DFT results

Task: estimate the r2SCAN+rVV10 result for ZnSn₂SiO₅ in P2₁2₁2₁.
Answer: cell volume (Z = 4) 551.5 Å³

Q: What does r2SCAN+rVV10 give for K₈At₅Br₃ in R3̄m?
A: The cell volume (hexagonal axes) is 2012 Å³ and the number of atoms in the cell is 48.

Q: What does r2SCAN give for Pb3MgS4 in Amm2?
A: The cell volume (16 atoms) is 405.7 Å³.

Task: estimate the r2SCAN result for Ni₃Ga₃SnGe₂ in P3m1.
Answer: cell volume (Z = 1) 140.8 Å³ and volume per atom 15.65 Å³

Task: estimate the r2SCAN result for Sn5S2Se2Te in R3m.
Answer: cell volume (hexagonal axes) 830.8 Å³ and number of formula units Z 3

Task: estimate the rev-vdW-DF2 result for K2CuRhCl6 in C2/m.
Answer: cell volume (20 atoms) 479.2 Å³

Task: estimate the PBEsol result for Sn2Ge3Si3 in Cm.
Answer: cell volume 388.8 Å³ and number of formula units Z 2

Q: What does MACE-MPA-0 (machine-learned potential) give for TiCuAg₃Al in Amm2?
A: The cell volume (Z = 2) is 193.4 Å³.

Q: What does MS0 give for Rb₂KIrO₆ in Fm3̄m?
A: The cell volume (40 atoms) is 705.1 Å³.

Task: estimate the r2SCAN+D3(BJ) result for alpha-CO in P213.
Answer: cell volume (8 atoms) 158.9 Å³

Task: estimate the r2SCAN result for Th₃As₅S in Pmmn.
Answer: cell volume (18 atoms) 427.0 Å³

Task: estimate the r2SCAN result for CaDyCo₂Si₂ in P4/nmm.
Answer: cell volume (Z = 2) 213.4 Å³ and volume per atom 17.78 Å³

Q: What does PET-OMat-S (machine-learned potential) give for Ta₂W₃CN₄ in P6̄m2?
A: The cell volume is 107.2 Å³ and the number of formula units Z is 1.

Q: What does GFN1-xTB (tight binding) give for CSi₃ in Pmn2₁?
A: The cell volume is 127.1 Å³, the number of formula units Z is 2 and the volume per atom is 15.89 Å³.

Task: estimate the HSE12s result for WNb2Mo3 in Amm2.
Answer: cell volume 193.2 Å³, number of atoms in the cell 12 and volume per atom 16.10 Å³

Task: estimate the vdW-DF-cx result for Ti₂VNi in P4/mmm.
Answer: cell volume 55.28 Å³ and number of atoms in the cell 4

Q: What does SevenNet-l3i5 (machine-learned potential) give for MgCuF4 in P21/c?
A: The cell volume is 139.7 Å³ and the number of formula units Z is 2.

Q: What does HSE06 give for hexagonal ZnTiO₃?
A: The cell volume (hexagonal axes, 30 atoms) is 309.3 Å³.

Q: What does r2SCAN-L give for ZrRuRhGa in F4̄3m?
A: The cell volume is 249.1 Å³ and the number of atoms in the cell is 16.

Task: estimate the r2SCAN result for Ba₅Mo₄SbO₈F₂₁ in P1.
Answer: cell volume (39 atoms) 585.8 Å³ and volume per atom 15.02 Å³

Q: What does r2SCAN give for ZrTaMo₃ in Fmm2?
A: The cell volume is 342.6 Å³ and the number of formula units Z is 4.

Task: estimate the PBE result for Ga2PSb in R3m.
Answer: cell volume (hexagonal axes) 303.5 Å³ and number of formula units Z 3

Task: estimate the LDA result for LiO₄Cl in I4̄2m.
Answer: cell volume 127.6 Å³ and number of atoms in the cell 12

Q: What does MACE-MPA-0 (machine-learned potential) give for BaYAu₂O₅ in P4/mmm?
A: The cell volume (9 atoms) is 138.9 Å³.